Within r²SCAN with HSE06 band edges, a promethium dopant on a calcium site (Pm<sub>Ca</sub>) in CaBi<sub>6</sub>V<sub>4</sub>O<sub>20</sub> (space group P-1, triclinic) (at the chemical potential limit most favorable to the defect) (remark: further charges may be stable) is found to have a formation energy at the VBM for charge state +1 of -2.57 eV.
Within r²SCAN with HSE06 band edges, a carbon dopant on a nitrogen site (C<sub>N</sub>) in YWN<sub>3</sub> (space group C2/c, monoclinic) (8f site at (0.14, 0.5, 0.44), most favorable growth conditions for the defect) (remark: further charges may be stable) is found to have a formation energy at the VBM for charge state +3 of -1.36 eV, a formation energy at the VBM for charge state 0 of 2.88 eV and a formation energy at the VBM for charge state -1 of 3.94 eV.
Within r²SCAN with HSE06 band edges, aluminum on the calcium site (Al<sub>Ca</sub>) in α-CaAlF<sub>5</sub> (space group C2/c, monoclinic) (at the chemical potential limit most favorable to the defect) (remark: further charges may be stable) is found to have a formation energy at the VBM for charge state +1 of -5.03 eV, a formation energy at the VBM for charge state 0 of 3.05 eV and a formation energy at the VBM for charge state -1 of 11.07 eV.
Within r²SCAN+rVV10 with HSE06 band edges, F on Se's site in LiInSe2 (space group Pna21) (site 4a at 0.08 0.12 0.37, in the growth that favours it most) is found to have a formation energy at the VBM for charge state +1 of 0.38 eV, a formation energy at the VBM for charge state 0 of 2.12 eV, a formation energy at the VBM for charge state -1 of 3.53 eV and a formation energy at the VBM for charge state -2 of 6.75 eV.
Gallium on the lanthanum site (Ga<sub>La</sub>) in La<sub>2</sub>GaN<sub>3</sub> (space group C2/c, monoclinic) (8f position, fractional coordinates 0.24, 0.21, 0.85, with the compound's decomposition products as reservoirs) was studied in r²SCAN with HSE06 band edges, where its formation energy at the VBM for charge state +2 equals 2.58 eV, its formation energy at the VBM for charge state +1 equals 2.17 eV, its formation energy at the VBM for charge state 0 equals 2.23 eV, its formation energy at the VBM for charge state -1 equals 4.26 eV, its formation energy at the VBM for charge state -2 equals 6.33 eV and its formation energy at the VBM for charge state -3 equals 9.29 eV.
Within r²SCAN with HSE06 band edges, a terbium-site vacancy (V<sub>Tb</sub>) in TbBi<sub>2</sub>O<sub>4</sub>Br (space group P4/mmm, tetragonal) (at the chemical potential limit most favorable to the defect) (remark: further charges may be stable) is found to have a formation energy at the VBM for charge state +2 of 5.23 eV, a formation energy at the VBM for charge state +1 of 5.56 eV, a formation energy at the VBM for charge state 0 of 6.30 eV, a formation energy at the VBM for charge state -1 of 7.17 eV and a formation energy at the VBM for charge state -2 of 7.38 eV.
Within r²SCAN with HSE06 band edges, a copper interstitial (Cu<sub>i</sub>) in rutile MgF<sub>2</sub> (space group P4<sub>2</sub>/mnm, tetragonal) (at the chemical potential limit most favorable to the defect) is found to have a formation energy at the VBM for charge state +3 of -4.95 eV, a formation energy at the VBM for charge state +2 of -4.82 eV, a formation energy at the VBM for charge state +1 of -1.45 eV, a formation energy at the VBM for charge state 0 of 6.25 eV and a formation energy at the VBM for charge state -1 of 14.00 eV.
Within r²SCAN with HSE06 band edges, Al on Ga's site in Ga3AlN4 (space group P-43m) (in the growth that favours it most) is found to have a formation energy at the VBM for charge state 0 of -0.03 eV.